| crystal | symmetry | method | result |
|---|---|---|---|
| NaCuTiTeSe<sub>2</sub> | #11 | r2SCAN | energy above the hull (EAH) 0.0 meV/atom; cohesive energy E<sub>c</sub> 3.82 eV/atom; DOS at E<sub>F</sub> 0.18 per eV per atom; bare electronic specific heat coefficient γ 2.52 mJ/(mol K²); ρ 5.21 g/cm3; SOC-corrected formation energy -0.988 eV/atom |
| Ca<sub>2</sub>Mg<sub>5</sub>P<sub>3</sub>N<sub>2</sub> | #139 | r2SCAN | energy above the hull (EAH) 98 meV/atom; cohesive energy E<sub>c</sub> 3.70 eV/atom; DOS at E<sub>F</sub> 0.34 per eV per atom; bare electronic specific heat coefficient γ 9.7 mJ/(mol K²); ρ 2.67 g/cm3 |
| LaScCo10 | Pmmm | r2SCAN | energy above the hull (EAH) 49 meV/atom; cohesive energy E<sub>c</sub> 4.63 eV/atom; DOS at E<sub>F</sub> 0.78 per eV per atom; bare electronic specific heat coefficient γ 22.0 mJ/(mol K²); ρ 7.71 g/cm3 |
| SrCa2LaIn4 | R-3m | r2SCAN | energy above the hull (EAH) 14 meV/atom; cohesive energy E<sub>c</sub> 3.02 eV/atom; DOS at E<sub>F</sub> 0.57 per eV per atom; bare electronic specific heat coefficient γ 10.80 mJ/(mol K²); ρ 5.25 g/cm3 |